First-principles data

At the GGA-PBEsol level, CaSrPb₂Te₄ in No. 10 shows a V/N of 33.9 Å3/atom. At the r2SCAN meta-GGA level, InTi₂ in No. 139 shows a V/N of 18.4 Å3/atom.